First-principles data

According to r2SCAN, a neutral B vacancy in Sc2Rh5SiB2 (P4/mbm) (B-rich) has a defect formation energy of 0.95 eV.

At the MACE-MPA-0 (machine-learned potential) level, a neutral Ca vacancy defect (v_Ca) in calcium palladium hydride (Ca2PdH4) (I4/mmm, tetragonal) (pure-element reservoirs, 35-atom supercell) shows a defect formation energy of 4.49 eV.

At the r2SCAN level, a neutral Ga vacancy defect (v_Ga) (next to 3 P and 1 Sb) in Ga4InP4Sb (Imm2, orthorhombic) (pure-element reservoirs, 30-atom supercell) shows a defect formation energy of 1.82 eV.

At the r2SCAN level, a neutral Ga interstitial in AuCu2GaTe4 (I-42m) (32-atom cell, from the pure elements) shows a defect formation energy of -0.27 eV.

At the PET-OMat-S (machine-learned potential) level, a neutral In vacancy (next to 8 Hf and 4 In) in Hf5In3 (Cmmm) (32-atom cell, In-rich) shows a defect formation energy of 1.81 eV.

At the r²SCAN+SOC level, a neutral N vacancy defect (v_N) (next to 3 Hf and 3 Zr) in C3Hf6N4Zr (C2/m, monoclinic) (pure-element reservoirs, 42-atom supercell) (remark: doubtful: it includes the strain energy of another functional's geometry) shows a defect formation energy of 3.56 eV.

According to r2SCAN, a neutral O vacancy defect (v_O) in strontium tin oxide (Sr2SnO4) (Cmce, orthorhombic) (at the O-rich extreme) has a defect formation energy of 4.75 eV.

According to vdW-DF2, a neutral Al vacancy defect (v_Al) (next to 3 As and 1 Sb) in Al2As4In5Sb3 (Cm, monoclinic) (pure-element reservoirs, 28-atom supercell) (remark: doubtful: it includes the strain energy of another functional's geometry) has a defect formation energy of 2.08 eV.